Compound & Symmetry & Method & Result \\
\hline
Zn₂SCl₂ & P3̄m1 & HSE06+D3 & unit cell volume (Z = 1) 96.87 Å³; volume per atom 19.37 Å³ \\
InAlPSb & P21/m & r2SCAN & conventional cell volume 184.4 Å³; number of formula units Z 2; volume per atom 23.04 Å³ \\
B₁₂SiC & R3m & vdW-DF-C09 & volume of the unit cell (hexagonal axes) 340.8 Å³; number of atoms in the cell 42 \\
zinc-blende CdS & - & PBEsol & unit cell volume (Z = 4) 198.5 Å³ \\